Calculated properties

AuF12Sb2Xe2 [P-1] by hybrid DFT (HSE06) => calculated band gap 2.1 eV
Sr5Br8Cl2 [P4/n] by hybrid DFT (HSE06) => calculated band gap 5.8 eV
F8Ga2InLi [P-3] by DFT (r2SCAN) => calculated band gap 4.0 eV
Mo2NaO8Tl3 [P-3m1] by hybrid DFT (HSE06) => calculated band gap 4.4 eV